{"compound": "ZrO₂(101) (P4₂/nmc) grown on NiAl(111) (Pm-3m)", "method": "r2SCAN+rVV10", "remark": "it rests on a soft mode; this method missed its lab check", "static relative permittivity of the film normal to the interface": 48.9}
{"compound": "Ca(OH)₂(0001) (P-3m1) grown on Pd(111) (Fm-3m)", "method": "r2SCAN+rVV10", "remark": "this method missed its lab check", "static relative permittivity of the film normal to the interface": 4.31}
{"compound": "AlF₃(01-12) (R-3c) grown on NiSi(001) (Pnma)", "method": "r2SCAN+rVV10", "remark": "this method missed its lab check", "static relative permittivity of the film normal to the interface": 4.86}